{"formula": "alpha-B2Mo", "sg": "P6/mmm, hexagonal", "case": "-1% uniaxial strain along [1-100]", "measured": "unstrained B2Mo (hexagonal, P6/mmm): band gap = 0 eV (metallic, no gap)", "xc": "v2-sregTM", "theoretical band gap [eV]": 0.0}
{"formula": "ordered In0.25Ga0.75Ni", "sg": "R-3m, rhombohedral", "case": "+4.5% uniaxial strain along [11-20], other dimensions held", "xc": "r2SCAN", "theoretical band gap [eV]": 0.0}